r2SCAN predicts that Al4 Ni3 Pt1 (space group I4/mmm) has a unit cell volume (16 atoms) of 199.3 Å³.
Tersoff (force field) gives hexagonal diamond Si (space group P63/mmc) a unit cell volume (4 atoms) of 80.14 Å³ and a volume per atom of 20.04 Å³.
N12 gives S1 Se1 Te2 Zn4 (space group Cm) a volume of the unit cell of 390.9 Å³ and a number of formula units Z of 2.
r²SCAN+SOC predicts that InAl4P5 (space group R3m) has a volume of the conventional unit cell (hexagonal axes) of 645.6 Å³ and a number of atoms in the cell of 30.
HSE06 predicts that C3 Nb1 Si1 W1 (space group P3m1) has a volume of the unit cell (Z = 1) of 73.56 Å³.
PET-MAD-S 1.6 (machine-learned potential) gives Y2PCl3 (space group P4/mmm) a unit cell volume (Z = 1) of 162.9 Å³ and a volume per atom of 27.15 Å³.
PBE+D3(BJ) predicts that Hf1 S4 V1 (space group P-3m1) has a cell volume V (12 atoms) of 227.2 Å³.
PBEsol predicts that Al3 As3 Ca2 (space group P4mm) has a volume of the conventional unit cell of 159.9 Å³ and a number of formula units Z of 1.
r2SCAN gives Cd3 Se4 Sn1 (space group P2/c) a cell volume V of 384.8 Å³, a number of atoms in the cell of 16 and a volume per atom of 24.05 Å³.
r²SCAN+D3(BJ) predicts that Y3ScGa4O12 (space group Pm) has a volume of the unit cell (Z = 1) of 213.0 Å³.
PET-OMat-S (machine-learned potential) predicts that Al2 Au1 La1 (space group C2/m) has a conventional cell volume of 181.3 Å³ and a number of formula units Z of 2.
r²SCAN+rVV10 gives Cs2 P4 S11 (space group C2) a unit cell volume of 895.2 Å³ and a number of formula units Z of 2.
SevenNet-0+D3(BJ) (machine-learned potential) gives Al2 As2 Ga1 P1 (space group Cm) a volume of the unit cell (Z = 2) of 262.9 Å³.
r2SCAN predicts that La1 Mo4 Sb12 (space group Im-3) has a unit cell volume (34 atoms) of 909.5 Å³.
HSE06 predicts that Ag1 La1 Se1 Sr1 Te2 (space group Cmcm) has a unit cell volume of 740.2 Å³ and a number of formula units Z of 4.
MACE-MPA-0 (machine-learned potential) predicts that Ca3 Ni7 Si2 (space group R-3m) has a unit cell volume (hexagonal axes) of 539.2 Å³, a number of atoms in the cell of 36 and a volume per atom of 14.98 Å³.
r²SCAN+U gives FeO (space group I-4m2) a volume of the conventional unit cell of 47.92 Å³ and a number of atoms in the cell of 4.
PBE+D3 gives orthorhombic ZnGeN2 a volume of the unit cell (Z = 4) of 183.5 Å³ and a volume per atom of 11.47 Å³.
PET-OMat-S (machine-learned potential) predicts that FeSi-type RuSi has a unit cell volume of 106.1 Å³ and a number of atoms in the cell of 8.
r²SCANh predicts that As1 In8 Mg16 N32 P7 (space group Cm) has a unit-cell volume (Z = 2) of 1526 Å³.
LDA gives ZrZnPbAl (space group Pmmm) a unit cell volume of 74.39 Å³, a number of formula units Z of 1 and a volume per atom of 18.60 Å³.
HISS+SOC predicts that Ca1 Cd1 Si1 (space group P4/nmm) has a conventional cell volume of 139.8 Å³, a number of formula units Z of 2 and a volume per atom of 23.31 Å³.
LDA predicts that α-PbO2-type GeO2 has a unit cell volume of 108.7 Å³ and a number of atoms in the cell of 12.
r²SCAN-L predicts that Mg2BeTe3 (space group Cc) has a unit cell volume of 703.4 Å³ and a number of atoms in the cell of 24.
r2SCAN gives Al4 Cu2 Ir1 (space group Cmmm) a unit cell volume (Z = 2) of 200.5 Å³.
PBE predicts that Au4 Li2 Y1 (space group I4/mmm) has a unit cell volume of 261.1 Å³ and a number of formula units Z of 2.
LDA gives Al1 Ba1 Sr2 (space group P4mm) a unit cell volume of 160.2 Å³ and a number of atoms in the cell of 4.
PET-OMat-S (machine-learned potential) gives Mo1 Si2 Ta2 (space group P4/mbm) a unit cell volume (Z = 2) of 154.1 Å³.
rigid-ion Morse (force field) gives rutile SnO2 a cell volume V (Z = 2) of 71.80 Å³ and a volume per atom of 11.97 Å³.
r2SCAN gives Pd1 Y2 Zn2 (space group C2/m) a unit cell volume of 423.2 Å³ and a number of formula units Z of 4.
r²SCAN+rVV10 gives Ba1 P4 (space group P42/nmc) a conventional cell volume of 602.2 Å³, a number of formula units Z of 4 and a volume per atom of 30.11 Å³.
r2SCAN gives Cu3NbSe4 (space group I-42m) a unit-cell volume (16 atoms) of 348.5 Å³.